First-principles data

PdInO2 (space group P63/mmc, hexagonal) by AM05 => volume of the conventional unit cell 111.5 Å³, number of formula units Z 2, volume per atom 13.94 Å³
MgSn5 (space group Cmmm, orthorhombic) by PET-OMat-S (machine-learned potential) => unit cell volume (Z = 2) 320.6 Å³, volume per atom 26.72 Å³
Rb2NaVSe4 (space group Fddd) by r2SCAN+rVV10 => cell volume V (64 atoms) 2096 Å³
ordered W0.5Mo0.5N (space group Pnnm, orthorhombic) by DFT-PBE => conventional cell volume (8 atoms) 81.24 Å³